DFT results

O8Ti3Zn2 (P1) was studied in DFT (r2SCAN), where its energy gain on self-trapping of an excess electron equals 0.43 eV, its self-trapped electron level depth equals 1.17 eV and its E_CBM − E_level for an electron self-trapped on titanium equals 1.17 eV.

Within DFT (r2SCAN), BiBO3 (P212121) is found to have an energy gain on self-trapping of an excess electron of 0.66 eV, a self-trapped electron level depth of 2.41 eV and an E_CBM − E_level for an electron self-trapped on bismuth of 2.41 eV.